orthorhombic NiCoRu₂ (Pmm2, orthorhombic) by DFT-PBEsol (remark: another spin order may be lower) -> magnetic moment per formula unit 1.74 μB
trigonal Bi₃Te₂Se (P3̄m1, trigonal) by r2SCAN+rVV10 -> net magnetic moment 0.00 μB per formula unit
trigonal IrGaScFeO₆ (P31m, trigonal) by DFT-r2SCAN -> total spin moment 0.00 μB per formula unit
fct PtCo by LAK -> total spin moment 2.47 μB per formula unit
MoW3Co8 (P-4m2) by DFT-PBEsol (remark: another spin order may be lower) -> net magnetic moment 1.39 μB/formula unit
CsTa5Te10 (Amm2) by r2SCAN+rVV10 (remark: the magnetic order is undecided) -> total magnetic moment per formula unit 0.00 μB
Ni2RhSi6 (Cmmm) by DFT-r2SCAN -> total magnetic moment 0.00 μB per formula unit
orthorhombic Ni₁₀LaCaH (Cmmm, orthorhombic) by DFT-r2SCAN -> magnetic moment per formula unit 4.0 μB
tetragonal Os₆Sc₉Te₂ (P4mm, tetragonal) by DFT-r2SCAN (remark: the magnetic order is undecided) -> net moment 0.00 μB per formula unit
monoclinic Sc₇AgB₂₄O₄₈ (C2, monoclinic) by PBE0 (remark: the magnetic order is undecided) -> net magnetic moment 2.00 μB per formula unit
Zr3Ge2 (P4/mbm) by DFT-r2SCAN -> net magnetic moment 0.00 μB per formula unit
Nb4W2CoNi (R-3m) by DFT-PBEsol (remark: another spin order may be lower) -> net moment 0.75 μB/formula unit
Tl-2234 (Tl-2234) by r2SCAN+rVV10 -> net magnetic moment 0.00 μB per formula unit
trigonal Ga₃Zn₅Th₈Si₁₀ (P3m1, trigonal) by DFT-r2SCAN -> total magnetic moment 0.00 μB per formula unit
tetragonal Ba₁₀O (P4̄, tetragonal) by DFT-r2SCAN -> total spin moment 1.80 μB/formula unit
monoclinic PdTa₂S₆ (C2/m, monoclinic) by vdW-DF3-opt2 -> magnetic moment 0.00 μB per formula unit
tetragonal Tm₂O₂Te (I4/mmm, tetragonal) by DFT-r2SCAN (remark: 4f moments left out) -> total magnetic moment per formula unit 0.00 μB
NaBiCu2O4 (P4/nmm) by DFT-r2SCAN -> net magnetic moment 0.00 μB/formula unit
triclinic Mn₃Co₂CuO₈ (P1̄, triclinic) by DFT-r2SCAN -> magnetic moment 4.00 μB per formula unit
orthorhombic Pd₆NiV₂ (Fmmm, orthorhombic) by DFT-r2SCAN -> total spin moment 2.75 μB per formula unit
triclinic Nb₄Na₃O₁₂ (P1, triclinic) by DFT-r2SCAN (remark: the magnetic order is undecided) -> magnetic moment per formula unit 1.00 μB
orthorhombic Pb₃O₄BF (Pbcm, orthorhombic) by r2SCAN+rVV10 -> net magnetic moment 0.00 μB/formula unit
orthorhombic Co₂FeB (Pnma, orthorhombic) by DFT-r2SCAN -> magnetic moment per formula unit 5.6 μB
Zn2Ni3GaO8 (C2/m) by DFT-r2SCAN -> magnetic moment 3.00 μB per formula unit
TiO2 (Pmmn) by B3LYP -> net moment 0.00 μB per formula unit
BaAl2As2 (P63/mmc) by DFT-r2SCAN -> magnetic moment 0.00 μB/formula unit
orthorhombic Ni₂CoFe (Pmmm, orthorhombic) by DFT-PBEsol (remark: another spin order may be lower) -> total magnetic moment 5.55 μB per formula unit
hexagonal Al₂La₂I (P6₃/mmc, hexagonal) by r2SCAN+rVV10 -> total spin moment 0.00 μB per formula unit
rhombohedral Hf₄N₃ (R3̄m, rhombohedral) by DFT-r2SCAN -> net magnetic moment per formula unit 0.00 μB
orthorhombic Zn₂Ni₃Mg₅ (Cmcm, orthorhombic) by DFT-r2SCAN -> magnetic moment per formula unit 0.00 μB
cubic Ir₂HfMg (Fm3̄m, cubic) by DFT-r2SCAN -> magnetic moment per formula unit 0.00 μB
Cu5NbO4 (P2/c) by DFT-r2SCAN (remark: the magnetic order is undecided) -> net moment per formula unit 0.00 μB